Calculated properties

1. Zr4Si3Sb5 [No. 115]: r²SCAN+rVV10 cell volume per atom 21 Å3/atom